DFT results

monoclinic HO4RbSiSr (P21, #4) | r2SCAN | effective mass of electrons at an angle of 15° to the crystallographic c axis: 0.45 m₀ | conduction-band effective mass along b: 0.46 m₀ | conduction-band effective mass 15° off the bc-plane normal: 0.52 m₀
RbC2O2 (C2/m) | r2SCAN | electron effective mass along c: 3.3 m₀ | effective mass of electrons normal to the (100) plane: 6.5 m₀ | conduction-band effective mass along b: 12 m₀